Computed values

rubidium tetrachlorozincate (001)/Te2SO7(010) junction | r2SCAN+rVV10 with HSE06 band edges | valence band lineup (Rb2ZnCl4 measured from Te2SO7): 1.41 eV | conduction band lineup (Rb2ZnCl4 measured from Te2SO7): 2.55 eV